DFT results

With hybrid DFT (HSE06), we obtain for AgO8P3 [C2/m] a cell volume V of 305.1 Å³ and a number of formula units Z of 2. Calculations on yttrium disilicide [Fddd] with PET-OMAD-S (machine-learned potential) yield a volume of the conventional unit cell of 448.7 Å³ and a number of atoms in the cell of 24. With DFT (PBEsol), we obtain for Fe3Sb4U3 [I-43d] a unit-cell volume of 765.6 Å³, a number of atoms in the cell of 40 and a volume per atom of 19.14 Å³. Calculations on TiNiSi2 [P4/mmm] with DFT (r2SCAN) yield a cell volume (4 atoms) of 50.17 Å³. With DFT (r2SCAN), we obtain for beta-lithium ditellurite a cell volume V of 1038 Å³ and a number of atoms in the cell of 72. Calculations on Nb2NiV [Ama2] with DFT (r2SCAN) yield a unit-cell volume (Z = 4) of 240.7 Å³ and a volume per atom of 15.04 Å³. Calculations on Th3HfO8 [Pm-3m] with DFT (r2SCAN) yield a conventional cell volume of 163.8 Å³, a number of atoms in the cell of 12 and a volume per atom of 13.65 Å³. Calculations on Al5Rh [Amm2] with DFT (PBEsol) yield a unit cell volume of 181.2 Å³ and a number of atoms in the cell of 12.